Crystal  Space group  System  Method  avg. surface energy γs [J/m2]  Isotropic part of the mean tensile surface stress [N/m]
Ti3AlC2(10-10)  P6_3/mmc, hexagonal  TiAl termination above TiC and, on the other side, TiC termination above TiC  r2SCAN  3.19  0.5
BaRhRuO6(10-10)  P312, trigonal  a half layer of BaO2 termination above Ru and, on the other side, a half layer of BaO2 termination above Rh  r2SCAN  0.98  -0.2